Simulation summary

At the PET-OMAD-S (machine-learned potential) level, tetragonal Br6Tl2W (space group I4/m) shows a unit-cell volume (Z = 2) of 524.1 Å³ and a volume per atom of 29.12 Å³.
At the PET-OMAD-S+D3(BJ) (machine-learned potential) level, monoclinic selenium disulphide (SeS2) (space group C2) (remark: doubtful: it relaxed to a cell whose proportions differ from the given one's by over 8%) shows a unit-cell volume (6 atoms) of 124.3 Å³.
According to PET-OMAD-S (machine-learned potential), SrCaCd2Sn2 (space group P3m1) has a unit-cell volume of 160.3 Å³, a number of formula units Z of 1 and a volume per atom of 26.71 Å³.
At the r2SCAN+rVV10 level, orthorhombic I7InRh2 (space group Fdd2) shows a unit-cell volume of 2578 Å³ and a number of atoms in the cell of 80.
At the r2SCAN-L level, orthorhombic BeHg3Se3Te (space group Amm2) shows a unit-cell volume of 449.0 Å³, a number of atoms in the cell of 16 and a volume per atom of 28.06 Å³.
According to r²SCAN, orthorhombic HfP4Sr2Zr (space group Imma) has a unit-cell volume of 725.5 Å³, a number of formula units Z of 4 and a volume per atom of 22.67 Å³.
At the r2SCAN+rVV10 level, monoclinic GeSeTe3Zr (space group C2/m) shows a unit-cell volume of 695.5 Å³ and a number of formula units Z of 4.
At the r²SCAN level, cubic AlNiRuTi (space group F-43m) shows a unit-cell volume of 211.6 Å³ and a number of formula units Z of 4.